YTaN2O (P21/c) by DFT (r2SCAN) => unit cell volume (20 atoms) 249.7 Å³, volume per atom 12.48 Å³